First-principles data

orthorhombic Ta₂Mo₃ (Fmmm) / r²SCAN / volume of the unit cell (20 atoms): 330.1 Å³